DFT results

[HISS] TiMoS₂Se₂ (No. 6), neutral point defect Ti_Mo (next to 5 S and 1 Se), 24-atom cell: DOS near EF (about ±0.4 eV) = 0.129 states/eV per atom
[DFT (r2SCAN)] CaNi₂Zn₃ (No. 191), point defect Sn_Zn (site 1 of 2), 5.56% Sn: DOS near EF (about ±0.4 eV) = 0.452 states/eV per atom
[AM05] V₆FeIr (No. 200): DOS near EF (about ±0.4 eV) = 0.822 states/eV per atom
[vdW-DF] Zr₃MoRu₂Si₃ (No. 8), neutral point defect Va_Si (next to 1 Mo, 2 Ru and 6 Zr), 27-atom cell: DOS near EF (about ±0.4 eV) = 0.565 states/eV per atom
[SCAN] La₂PtAl₃ (No. 166), point defect Pb_Al, 1 in 12: DOS near EF (about ±0.4 eV) = 0.544 states/eV per atom
[HSE03] Sc₃AsSe₂ (No. 12): DOS near EF (about ±0.4 eV) = 0.417 states/eV per atom
[DFT (r2SCAN)] Nb5WC3N3 (P3m1), neutral N vacancy (site 1 of 3), 48-atom cell: DOS near EF (about ±0.4 eV) = 0.352 states/eV per atom
[r²SCAN+rVV10] La2Rh4ZnGa3 (P-4m2), Ni substituting for Zn, 1 in 4: DOS near EF (about ±0.4 eV) = 0.511 states/eV per atom
[hybrid DFT (HSE06)] Au₂Cu (No. 189): DOS near EF (about ±0.4 eV) = 0.239 states/eV per atom
[vdW-DF2] GaAl₅N₅Sb (No. 156), +2.25% biaxial strain in the (0001) plane: DOS near EF (about ±0.4 eV) = 0.098 states/eV per atom
[hybrid DFT (HSE06)] Mg4RhPd2Au (R-3m): DOS near EF (about ±0.4 eV) = 0.311 states/eV per atom
[HSE12s] Zr₂TiIr₂In₃ (No. 38): DOS near EF (about ±0.4 eV) = 0.271 states/eV per atom
[HSEsol] PdAuNiSn2 (P3m1), Bi substituting for Sn (next to 3 Ni and 3 Pd), 1 in 12: DOS near EF (about ±0.4 eV) = 0.260 states/eV per atom
[LDA (VWN)] Ta₆GaPt (No. 200): DOS near EF (about ±0.4 eV) = 1.105 states/eV per atom
[hybrid DFT (HSE06)] Sc2MnAgC (P4/mmm): DOS near EF (about ±0.4 eV) = 0.416 states/eV per atom, maximum site-projected spin moment = 3.590 μB
[DFT (r2SCAN)] MoFe2Si (I4/mmm): DOS near EF (about ±0.4 eV) = 0.728 states/eV per atom, spin polarization near EF = 39.51 %, maximum zone-centre vibrational frequency of the computational cell = 330.1 1/cm, maximum site-projected spin moment = 1.149 μB
[DFT (r2SCAN)] Co₅Ge (No. 38): DOS near EF (about ±0.4 eV) = 0.916 states/eV per atom, spin polarization near EF = -70.76 %, maximum zone-centre vibrational frequency of the computational cell = 297.0 1/cm, maximum site-projected spin moment = 1.839 μB
[hybrid DFT (HSE06)] PtCoO₂ delafossite, point defect Sn_Co, 1 in 7 (remark: doubtful: the average over energy may be far from the value at the Fermi level itself, and can even change the other way): DOS near EF (about ±0.4 eV) = 0.218 states/eV per atom
[hybrid DFT (HSE06)] BaHfAs2 (C2/m): DOS near EF (about ±0.4 eV) = 0.104 states/eV per atom
[SG4] AgPd (No. 123), 3 + 3 superlattice: DOS near EF (about ±0.4 eV) = 0.904 states/eV per atom
[DFT (r2SCAN)] Ga₂NAs (No. 6): DOS near EF (about ±0.4 eV) = 0.079 states/eV per atom
[DFT (PBEsol)] Sr₂TaO₄ (No. 139), neutral point defect Va_O (next to 1 Ta), 35-atom cell: DOS near EF (about ±0.4 eV) = 0.275 states/eV per atom
[rev-vdW-DF2] ZrMo₃Se₆Te₂ (No. 156): DOS near EF (about ±0.4 eV) = 0.541 states/eV per atom
[hybrid DFT (HSE06)] Ir3NiSi2 (Pmc21), Ga substituting for Si (next to 9 Ir and 1 Ni), 1 in 8: DOS near EF (about ±0.4 eV) = 0.397 states/eV per atom